Formula; Space group; Theory; Computed bandgap [eV]
orthorhombic CaMgMn₂O₄; Cmmm, No. 65; r2SCAN; 2.38